First-principles data

## ordered MgSe0.8Te0.2 (I-4m2)
GGA-PBEsol results
unit cell volume: 549.4 Å³
number of atoms in the cell: 20

## GaZnLa (P6_3mc)
r²SCAN results
unit cell volume (6 atoms): 138.8 Å³

## VKO3 (Pbcm)
r2SCAN+rVV10 results
unit cell volume: 303.8 Å³
number of atoms in the cell: 20

## BaSrTi2O6 (Amm2)
GGA-PBE results
volume of the conventional unit cell: 256.8 Å³
number of atoms in the cell: 20

## LiBaSi (P6_3/mmc)
HSE12s+SOC results
remark: doubtful: it relaxed to a cell whose proportions differ from the given one's by over 8%
cell volume V: 171.3 Å³
number of formula units Z: 2

## Ge3Se4 (P-3)
r2SCAN+rVV10 results
cell volume V (Z = 6): 1115 Å³

## CoN (F-43m)
LDA results
unit cell volume (8 atoms): 72.30 Å³
volume per atom: 9.037 Å³

## NaCl-type SnTe
GGA-PBEsol results
cell volume: 247.4 Å³
number of formula units Z: 4
volume per atom: 30.92 Å³

## PtSn2ZrSe8 (P2/m)
rev-vdW-DF2 results
cell volume V (12 atoms): 303.5 Å³

## CuPt-ordered GaInAs2 (R3m)
PET-OMat-S+D3(BJ) (machine-learned potential) results
unit cell volume (hexagonal axes): 309.4 Å³
number of formula units Z: 3
volume per atom: 25.78 Å³

## InGaN2 (Pmn21)
GGA-PBE results
cell volume: 110.3 Å³
number of formula units Z: 2
volume per atom: 13.79 Å³

## Sn3WS7Te (Pm)
rev-vdW-DF2 results
unit-cell volume: 282.0 Å³
number of formula units Z: 1